| crystal | symmetry | theory | result |
|---|---|---|---|
| orthorhombic LiNi2Fe2ScO10B2 | Pbam | r2SCAN+U | net magnetic moment 0.0 μB per atom |
| ErPdZn | P-62m | r²SCAN | formation energy -0.8 eV per atom |